Ta7W [R-3m]
functional: SevenNet-l3i5 (machine-learned potential)
cell volume V (hexagonal axes): 433.2 Å³
number of atoms in the cell: 24
volume per atom: 18.05 Å³

HfSe [P4/nmm]
functional: HSE06+D3(BJ)
cell volume V (4 atoms): 74.23 Å³
volume per atom: 18.56 Å³